DFT results

## MgOTa (#11)
DFT (r2SCAN) results
enthalpy of formation: -1.90 eV atom⁻¹

## Cd<sub>3</sub>STe<sub>2</sub> (#156)
r²SCAN+rVV10 results
enthalpy of formation: -0.56 eV atom⁻¹

## La<sub>x</sub>Sc<sub>1−x</sub>VO<sub>4</sub> (x = 0.5) (#141), random mixed crystal
DFT (r2SCAN) results
enthalpy of formation: -3.17 eV atom⁻¹

## Hf<sub>2</sub>Se<sub>3</sub> (#12)
DFT (r2SCAN) results
enthalpy of formation: -1.43 eV atom⁻¹

## AgSe<sub>4</sub>Te (#13)
PET-OMAD-S (machine-learned potential) results
remark: doubtful: it relaxed to a cell whose proportions differ from the given one's by over 8%
enthalpy of formation: 0.08 eV atom⁻¹

## Ga<sub>3</sub>SSbTe<sub>5</sub> (#160)
r²SCAN+D3(BJ) results
enthalpy of formation: -0.22 eV atom⁻¹

## TiAgAu (I4mm)
DFT-PBEsol results
enthalpy of formation: -0.26 eV atom⁻¹

## S<sub>4</sub>Sn<sub>3</sub>Te<sub>2</sub> (#156)
DFT (LDA) results
remark: doubtful: it includes the strain energy of another functional's geometry
enthalpy of formation: -0.12 eV atom⁻¹